Simulation summary

| crystal | symmetry | case | functional | median free path (heat carriers) [nm] | median speed (heat carriers) [km/s] | median lifetime (heat carriers) [ps] |
|---|---|---|---|---|---|---|
| murdochite-type Ni₆MnO₈ | Fm3̄m | at 600 K | r2SCAN+U | 46 | 3.7 | 12 |
| hexagonal YAgO₂ | P6₃/mmc | at 600 K | r²SCAN | 27 | 3.2 | 8.2 |
| orthorhombic DyAlO₃ | - | at 600 K | r²SCAN | 31 | 3.2 | 9.1 |
| orthorhombic ScVO₄ | Cmcm | at 300 K | r²SCAN | 31 | 3.4 | 8.5 |
| rhombohedral Tb₇MnI₁₂ | R3̄ | at 300 K | r2SCAN+rVV10 | 24 | 1.4 | 17 |
| half-Heusler HfNiSn | F4̄3m | at 600 K | r²SCAN | 32 | 2.6 | 10 |
| monoclinic Tm(SeO₃)F | P2₁/c | at 600 K | r²SCAN | 9.9 | 2.3 | 3.5 |
| orthorhombic K₃AuSn₄ | Pmmn | at 300 K | r²SCAN | 15 | 1.5 | 9.7 |